cubic silver chloride (100)/cubic manganese selenide (100)
functional: r²SCAN+rVV10
work of separation: 0.864 J/m²
shortest distance across: 2.74 Å
interface dipole: -0.203 eV

δ-Ni₂Si(001)/half-Heusler YNiSb(110)
functional: r²SCAN+rVV10
remark: this method failed a lab check: work of separation
work of separation: 2.85 J/m²

hexagonal magnesium(0001)/orthorhombic Nb₅B₆(010)
functional: r²SCAN+rVV10
work of separation: 2.77 J/m²
shortest distance across: 2.74 Å
contact potential: -0.147 eV

tetragonal digallium pentatelluride (100)/rhombohedral thallium antimony telluride (0001)
functional: r²SCAN+rVV10
work of separation: 0.36 J/m²
shortest distance across: 3.24 Å
interface dipole: 0.62 eV

cubic lanthanum hexaboride (111)/orthorhombic aluminum tetraoxycarbide (110)
functional: r²SCAN+rVV10
remark: this method failed a lab check: work of separation
work of separation: 0.812 J/m²

orthorhombic ditungsten carbide (010)/cubic SrN₂O₆(111)
functional: r²SCAN+rVV10
remark: this method failed a lab check: work of separation
work of separation: 2.86 J/m²

rhombohedral RbErS₂(10-14)/rhombohedral IGZO(11-20)
functional: r²SCAN+rVV10
work of separation: 1.53 J/m²
shortest distance across: 2.19 Å
interface dipole: -1.47 eV

rhombohedral KLaO₂(0001)/trigonal hafnium disulfide (0001)
functional: r²SCAN+rVV10
work of separation: 0.456 J/m²
shortest distance across: 3.33 Å
interface dipole: -3.54 eV

fcc platinum(110)/chalcopyrite magnesium germanium phosphide (110)
functional: r²SCAN+rVV10
remark: this method failed a lab check: work of separation
work of separation: 3.70 J/m²

tetragonal molybdenum dioxide (101)/antifluorite dirhodium phosphide (110)
functional: r²SCAN+rVV10
work of separation: 2.06 J/m²
shortest distance across: 2.04 Å

Ag(001) on HfO2(001) (baddeleyite structure)
functional: r²SCAN+rVV10
remark: this method failed a lab check: a work of adhesion's change between two substrates
work of separation: 0.81 J/m²
work of adhesion (at most twice the metal's surface energy): 0.81 J/m²
contact angle: 112 degrees

orthorhombic iron diselenide (001)/tetragonal niobium dioxide (100)
functional: r²SCAN+rVV10
work of separation: 0.73 J/m²
shortest distance across: 2.35 Å
interface dipole: 1.14 eV

tetragonal yttrium disilicide (101)/hexagonal silicon nitride (10-10)
functional: r²SCAN+rVV10
remark: this method failed a lab check: work of separation
work of separation: 2.63 J/m²

cubic iron(100)/marcasite-type copper diselenide (101)
functional: r²SCAN+rVV10
work of separation: 2.68 J/m²
shortest distance across: 2.37 Å
contact potential: -1.30 eV

fcc nickel(100)/rhombohedral nickel subsulfide (10-11)
functional: r²SCAN+rVV10
work of separation: 2.86 J/m²
shortest distance across: 2.16 Å
contact potential: 0.264 eV

Fdd2 PtF4(100) on P-3m1 SnS2(0001)
functional: r²SCAN+rVV10
work of separation: 0.264 J/m²
shortest distance across: 2.78 Å
interface dipole: 2.50 eV

tetragonal tungsten disilicide (101)/hexagonal BaAgSb(0001)
functional: r²SCAN+rVV10
remark: this method failed a lab check: work of separation
work of separation: 0.89 J/m²

columbite calcium metaniobate (100)/orthorhombic gold(III) oxide (010)
functional: r²SCAN+rVV10
work of separation: 1.39 J/m²
shortest distance across: 2.05 Å
interface dipole: -3.21 eV

tetragonal zirconia(101)/rhombohedral Bi₂Te₂Se(0001)
functional: r²SCAN+rVV10
work of separation: 0.37 J/m²
shortest distance across: 2.99 Å
interface dipole: 0.15 eV

trigonal Ni₂In₃(10-10)/monoclinic Ta₂Te₃(20-1)
functional: r²SCAN+rVV10
work of separation: 0.881 J/m²
shortest distance across: 2.54 Å
contact potential: -0.508 eV

monoclinic Pd₇Se₂(001)/cubic gallium arsenide (110)
functional: r²SCAN+rVV10
remark: this method failed a lab check: work of separation
work of separation: 1.65 J/m²

hexagonal titanium diboride (10-11)/rhombohedral cadmium cyanamide (01-12)
functional: r²SCAN+rVV10
remark: this method failed a lab check: work of separation
work of separation: 1.52 J/m²

hexagonal La₁₀Si₈O₃(10-10)/cubic ZrRh₃(111)
functional: r²SCAN+rVV10
work of separation: 3.43 J/m²
shortest distance across: 2.37 Å
contact potential: -1.55 eV

P63/mmc C(0001) on Pm-3m RbAu(110)
functional: r²SCAN+rVV10
remark: this method failed a lab check: work of separation
work of separation: 0.337 J/m²

cubic calcium(100)/cubic ytterbium(100)
functional: r²SCAN+rVV10
work of separation: 1.28 J/m²
shortest distance across: 3.82 Å

hexagonal carbon(0001)/trigonal aluminum phosphate (0001)
functional: r²SCAN+rVV10
remark: this method failed a lab check: work of separation
work of separation: 0.228 J/m²

indium monoselenide (0001) (P-6m2)/rhombohedral cadmium chloride (0001)
functional: r²SCAN+rVV10
work of separation: 0.232 J/m²
shortest distance across: 3.80 Å
interface dipole: 0.0558 eV

orthorhombic silicon diselenide (110)/cubic aluminum phosphide (110)
functional: r²SCAN+rVV10
work of separation: 0.276 J/m²
shortest distance across: 2.83 Å
interface dipole: -1.04 eV

P-3m1 PtSe2(0001) on Im-3m W(100)
functional: r²SCAN+rVV10
work of separation: 2.66 J/m²
shortest distance across: 2.54 Å
contact potential: 0.498 eV

α-Al(110)/cubic scandium oxide (110)
functional: r²SCAN+rVV10
remark: this method failed a lab check: work of separation
work of separation: 1.29 J/m²

orthorhombic calcium sulfate (010)/tetragonal Zr₃GeO₈(001)
functional: r²SCAN+rVV10
work of separation: 0.776 J/m²
shortest distance across: 2.44 Å
interface dipole: -0.446 eV

Fm-3m RbCl(100) on Pm-3m CsPbF3(100)
functional: r²SCAN+rVV10
work of separation: 0.419 J/m²
shortest distance across: 2.79 Å
interface dipole: 0.880 eV